DFT results

Within DFT-PBEsol, NaPS3 (Immm) is found to have a frequency of the lowest Γ-point optical mode (negative values denote imaginary frequencies) of -75.01 cm⁻¹, an average electronic part of the relative permittivity of 4.827 and a directionally averaged long-wavelength refractive index of 2.197.

Within DFT-r2SCAN, Cu1 Pd2 Pt1 (P4/mmm, No. 123) (using the Pd2PtAu cell parameters) is found to have a frequency of the lowest Γ-point optical mode (negative values denote imaginary frequencies) of 70.34 cm⁻¹.

Within PET-OMat-S (machine-learned potential), Co4N (Pm-3m) (+2% uniaxial strain along [111]) is found to have a frequency of the lowest Γ-point optical mode (negative values denote imaginary frequencies) of 100.5 cm⁻¹.

Lu2GaAl2N5 (I-4m2) was studied in DFT-PBEsol, where its frequency of the lowest Γ-point optical mode (negative values denote imaginary frequencies) equals 60.31 cm⁻¹, its average electronic part of the relative permittivity equals 6.151, its directionally averaged long-wavelength refractive index equals 2.480 and its birefringence (ne − no) equals 0.031.

MgRuSn (Pmmm) (on the lattice of MgRuGa) was studied in DFT-HSE06, where its frequency of the lowest Γ-point optical mode (negative values denote imaginary frequencies) equals 125.6 cm⁻¹.

Within N12, NaBaSF (P4/nmm) is found to have a frequency of the lowest Γ-point optical mode (negative values denote imaginary frequencies) of 63.72 cm⁻¹, an average electronic part of the relative permittivity of 3.589, a directionally averaged long-wavelength refractive index of 1.895 and a birefringence (ne − no) of -0.074.

chalcopyrite ZnSiP2 (I-42d) (at 2.5 GPa) was studied in DFT-r2SCAN, where its frequency of the lowest Γ-point optical mode (negative values denote imaginary frequencies) equals 107.5 cm⁻¹, its average electronic part of the relative permittivity equals 9.473 and its directionally averaged long-wavelength refractive index equals 3.078. Experimentally, ZnSiP2 (I-42d) at ambient pressure has an electronic permittivity of 9.6 (in the basal plane) and a refractive index of 3.31 (at 600 nm, in the basal plane, 300 K).

Within DFT-PBEsol, Ba1 F5 Y1 (P4/mmm, No. 123) ((001) plane strained biaxially by -1.5%) is found to have a frequency of the lowest Γ-point optical mode (negative values denote imaginary frequencies) of 89.89 cm⁻¹, an average electronic part of the relative permittivity of 2.745, a directionally averaged long-wavelength refractive index of 1.657 and a birefringence (ne − no) of -0.023.

Within DFT-HSE06, Pd5Ge (C2/m) is found to have a frequency of the lowest Γ-point optical mode (negative values denote imaginary frequencies) of 61.61 cm⁻¹.

Within r2SCAN+D3(BJ), LuSb2O4Cl (P4/mmm) (+2.4% biaxial strain in the (100) plane, other dimensions held) is found to have a frequency of the lowest Γ-point optical mode (negative values denote imaginary frequencies) of 61.35 cm⁻¹, an average electronic part of the relative permittivity of 5.430 and a directionally averaged long-wavelength refractive index of 2.330.

Within vdW-DF-cx, Mo1 Pt2 Zn1 (P4/mmm, No. 123) is found to have a frequency of the lowest Γ-point optical mode (negative values denote imaginary frequencies) of 96.44 cm⁻¹.

Within DFT-PBEsol, Mo2 N3 Ti2 (I4/mmm, No. 139) is found to have a frequency of the lowest Γ-point optical mode (negative values denote imaginary frequencies) of 133.0 cm⁻¹, a phonon-limited in-plane resistivity ρab at 300 K of 21.17 uOhm cm, a c-axis electron-phonon resistivity at 300 K of 16.11 uOhm cm, an electron-phonon coupling constant λ of 0.554 and an electronic mean free path ℓ at 300 K of 5.296 nm.

Within DFT-PBEsol, Ba1 Ge1 Rh1 Si2 (I4mm, No. 107) is found to have a frequency of the lowest Γ-point optical mode (negative values denote imaginary frequencies) of 120.5 cm⁻¹, a phonon-limited in-plane resistivity ρab at 300 K of 31.04 uOhm cm, a c-axis electron-phonon resistivity at 300 K of 27.87 uOhm cm, an electron-phonon coupling constant λ of 0.426 and an electronic mean free path ℓ at 300 K of 7.507 nm.

Si6 V2 W1 (C222, No. 21) was studied in PET-OMat-S (machine-learned potential), where its frequency of the lowest Γ-point optical mode (negative values denote imaginary frequencies) equals 158.9 cm⁻¹.

Within PET-OMat-S (machine-learned potential), C1 Li1 Sc1 (F-43m, No. 216) is found to have a frequency of the lowest Γ-point optical mode (negative values denote imaginary frequencies) of 438.9 cm⁻¹.

Within DFT (LDA), Hf1 Mo1 Se2 Te2 (P-6m2, No. 187) is found to have a frequency of the lowest Γ-point optical mode (negative values denote imaginary frequencies) of 25.31 cm⁻¹.

Ir1 Ni3 Pt5 (P31m, No. 157) was studied in DFT-r2SCAN, where its frequency of the lowest Γ-point optical mode (negative values denote imaginary frequencies) equals 64.54 cm⁻¹.

Within DFT-HSE06, LaCuZnGa2 (I-4m2) is found to have a frequency of the lowest Γ-point optical mode (negative values denote imaginary frequencies) of 58.17 cm⁻¹.

Within DFT-PBEsol, Bi1 F6 Ga1 (R-3, No. 148) is found to have a frequency of the lowest Γ-point optical mode (negative values denote imaginary frequencies) of 101.0 cm⁻¹, an average electronic part of the relative permittivity of 2.651, a directionally averaged long-wavelength refractive index of 1.628 and a birefringence (ne − no) of 0.018.

F6 H1 Hf1 Tl1 (P1, No. 1) was studied in SevenNet-0 (machine-learned potential), where its frequency of the lowest Γ-point optical mode (negative values denote imaginary frequencies) equals 29.04 cm⁻¹.

Within MACE-MPA-0 (machine-learned potential), ZnRh2Pt (I4/mmm) is found to have a frequency of the lowest Γ-point optical mode (negative values denote imaginary frequencies) of 116.6 cm⁻¹.

Within DFT-r2SCAN, Al6 As5 Sb1 (P-4m2, No. 115) (at 3 GPa) is found to have a frequency of the lowest Γ-point optical mode (negative values denote imaginary frequencies) of 57.67 cm⁻¹, a direction-averaged lattice contribution to the thermal conductivity at 300 K of 48.82 W/m-K, a κ_lat ⊥ c at 300 K of 56.18 W/m-K, a lattice thermal conductivity parallel to c (300 K) of 34.08 W/m-K and an average κL at 300 K (isotopically pure) of 49.22 W/m-K.

Within DFT-r2SCAN, NiAs-type PtSn (P63/mmc) is found to have a frequency of the lowest Γ-point optical mode (negative values denote imaginary frequencies) of 74.36 cm⁻¹.

vanadium disilicide (VSi2) (Cmcm, No. 63) (using the TiSi2 cell parameters) was studied in PET-OMAD-S (machine-learned potential), where its frequency of the lowest Γ-point optical mode (negative values denote imaginary frequencies) equals 122.4 cm⁻¹.